DFT results

Calculations on Au2HfAl (Fm-3m, no. 225) with MACE-MPA-0 (a learned potential that was trained on PBE), at its own relaxed structure and not DFT's yield a cell volume of 287.7 Å³ and a number of formula units Z of 4.

With rev-vdW-DF2, we obtain for Ge2Te3 (P-31m) a cell volume of 322.8 Å³, a number of atoms in the cell of 10 and a volume per atom of 32.28 Å³.

Calculations on Hf2Ru6C (Fm-3m) with r2SCAN yield a cell volume of 505.4 Å³, a number of atoms in the cell of 36 and a volume per atom of 14.04 Å³.

Calculations on RuSi2 (I4/mcm, no. 140) with OFR2 yield a cell volume (12 atoms) of 167.8 Å³.

Calculations on CoPt3Se6 (R-3, no. 148) with vdW-DF-C09 yield a cell volume (hexagonal axes, Z = 3) of 590.9 Å³.

Calculations on coloradoite (HgTe) with r²SCAN+D4 yield a cell volume of 280.2 Å³ and a number of formula units Z of 4.

With PBEsol, we obtain for Co6PtGe4 (P3m1, no. 156) a cell volume of 139.6 Å³ and a number of formula units Z of 1.

Calculations on YAlN2 (P3m1) with PET-MAD-S 1.6+D3(BJ) (machine-learned potential) yield a cell volume (Z = 2) of 112.3 Å³.

Calculations on Y5AgSe8 (I-4) with r2SCAN yield a cell volume (28 atoms) of 663.2 Å³.

Calculations on Al5N3PAs (Imm2, no. 44) with PET-OMat-S (machine-learned potential) yield a cell volume (Z = 2) of 286.9 Å³ and a volume per atom of 14.35 Å³.

Calculations on Y2PbSnO6 (R32, no. 155) with PBEsol yield a cell volume (hexagonal axes, 30 atoms) of 447.4 Å³.

With PET-OMat-S (machine-learned potential), we obtain for GaAl5P5As (Cm, no. 8) a cell volume of 511.2 Å³ and a number of atoms in the cell of 24.

With BEEF-vdW, we obtain for cubic Laves phase YIr2 a cell volume (24 atoms) of 439.2 Å³.

With HSEsol, we obtain for anti-Ruddlesden–Popper Ba4As2O (I4/mmm) a cell volume (14 atoms) of 445.1 Å³.

With LDA, we obtain for InSbCl6 (P312, no. 149) a cell volume (8 atoms) of 211.8 Å³.

With CHGNet 0.3.0 (machine-learned potential), we obtain for Zn4S3Se (P3m1, no. 156) a cell volume of 168.2 Å³ and a number of atoms in the cell of 8.

With SevenNet-0+D3(BJ) (machine-learned potential), we obtain for Mg3ZnHf4N8 (C2) a cell volume of 444.7 Å³, a number of atoms in the cell of 32 and a volume per atom of 13.90 Å³.

Calculations on TaNb14Sb (P4/mmm, no. 123) with r2SCAN yield a cell volume (Z = 1) of 292.3 Å³.

Calculations on NiCuSn8 (C222, no. 21) with PET-OMat-S (machine-learned potential) yield a cell volume of 482.8 Å³, a number of atoms in the cell of 20 and a volume per atom of 24.14 Å³.

Calculations on HfWN2 (P-3m1, no. 164) with SevenNet-l3i5 (machine-learned potential) yield a cell volume of 45.13 Å³, a number of formula units Z of 1 and a volume per atom of 11.28 Å³.

Calculations on AgZn2InSe4 (Pmn2_1, no. 31) with r2SCAN yield a cell volume (16 atoms) of 404.3 Å³.

Calculations on Ga2Al3NP4 (Cm, no. 8) with PBEsol yield a cell volume of 358.1 Å³, a number of atoms in the cell of 20 and a volume per atom of 17.90 Å³.

Calculations on Co3PtAl2 (Cm, no. 8) with EAM (force field) (remark: doubtful: it relaxed to a cell whose proportions differ from the given one's by over 8%) yield a cell volume of 158.7 Å³, a number of formula units Z of 2 and a volume per atom of 13.23 Å³.

With PBEsol, we obtain for Sb2WO6 (Aea2, no. 41) a cell volume (36 atoms) of 486.3 Å³ and a volume per atom of 13.51 Å³.